Mn₂Ga₃ (space group P-3m1), no spin by BEEF-vdW -> DOS near E_F (about ±0.4 eV) 1.266 states/eV per atom